{"compound": "SnAuPd2Cu4", "space_group": "Amm2", "method": "DFT-PBEsol", "cell volume V [Å³]": 223.9, "number of atoms in the cell": 16}
{"compound": "Au6CuPt", "space_group": "Fm-3m", "method": "DFT-r2SCAN", "cell volume V [Å³]": 530.2, "number of atoms in the cell": 32, "volume per atom [Å³]": 16.57}
{"compound": "Au2PdNiO4", "space_group": "C2/m", "method": "r2SCAN+U", "cell volume V (16 atoms) [Å³]": 199.5}
{"compound": "Cu2ZnBr2I2", "space_group": "P1", "method": "DFT-PBEsol", "cell volume V (7 atoms) [Å³]": 190.0}
{"compound": "GaInSb2", "space_group": "Ima2", "method": "PBEsol+D3", "cell volume V [Å³]": 1008, "number of formula units Z": 8}
{"compound": "PdBa2O3", "space_group": "Immm", "method": "DFT-PBEsol", "cell volume V (Z = 2) [Å³]": 206.8, "volume per atom [Å³]": 17.23}
{"compound": "VSc6Te2", "space_group": "P-62m", "method": "DFT (LDA)", "cell volume V [Å³]": 190.1, "number of atoms in the cell": 9}
{"compound": "GaAuMg2Se4", "space_group": "I-42m", "method": "DFT-HSE06", "cell volume V [Å³]": 407.3, "number of formula units Z": 2, "volume per atom [Å³]": 25.45}
{"compound": "hexagonal close-packed Mg", "method": "DFT-PBE", "cell volume V (2 atoms) [Å³]": 45.74, "volume per atom [Å³]": 22.87}
{"compound": "ordered AgIn0.25Ga0.25Al0.5S2", "space_group": "Amm2", "method": "DFT-HSE06", "cell volume V [Å³]": 709.4, "number of atoms in the cell": 32}
{"compound": "LuNaSe2", "space_group": "R-3m", "method": "r2SCAN+rVV10", "cell volume V (hexagonal axes) [Å³]": 289.2, "number of atoms in the cell": 12}
{"compound": "Zn3Mn4Nb2C3", "space_group": "C2/c", "method": "DFT-r2SCAN", "cell volume V [Å³]": 577.4, "number of atoms in the cell": 48}
{"compound": "olivine-type Ca2SiSe4", "method": "DFT-r2SCAN", "cell volume V (Z = 4) [Å³]": 793.5}
{"compound": "Mg7BaO8", "space_group": "P-6m2", "method": "PET-OMat-S (machine-learned potential)", "cell volume V (Z = 1) [Å³]": 186.2}
{"compound": "InAlAsSb", "space_group": "R3m", "method": "SevenNet-0 (machine-learned potential)", "cell volume V (hexagonal axes) [Å³]": 358.7, "number of atoms in the cell": 12}
{"compound": "ThSi2-type YSi2", "space_group": "I41/amd", "method": "optB88-vdW", "cell volume V [Å³]": 233.2, "number of formula units Z": 4, "volume per atom [Å³]": 19.43}
{"compound": "β-CuPd", "method": "SevenNet-0 (machine-learned potential)", "cell volume V (Z = 1) [Å³]": 27.42}
{"compound": "AlCsSe2", "space_group": "Ama2", "method": "DFT-PBEsol", "cell volume V [Å³]": 594.7, "number of formula units Z": 4}
{"compound": "Sn2Zn3Li2S8", "space_group": "P-4", "method": "DFT-r2SCAN", "cell volume V (15 atoms) [Å³]": 325.4}
{"compound": "In2V3TiC2", "space_group": "P3m1", "method": "DFT-r2SCAN", "cell volume V [Å³]": 109.5, "number of formula units Z": 1}
{"compound": "Cs3FCl2", "space_group": "P-3m1", "method": "DFT-r2SCAN", "cell volume V [Å³]": 221.1, "number of formula units Z": 1}
{"compound": "MgAsP", "space_group": "Pna21", "method": "DFT-r2SCAN", "cell volume V [Å³]": 298.8, "number of atoms in the cell": 12, "volume per atom [Å³]": 24.90}
{"compound": "4H-ZnS", "method": "DFT-r2SCAN", "cell volume V [Å³]": 156.6, "number of atoms in the cell": 8, "volume per atom [Å³]": 19.57}
{"compound": "Ag2VAs2", "space_group": "C2/m", "method": "r2SCAN+rVV10", "cell volume V [Å³]": 2627, "number of formula units Z": 32}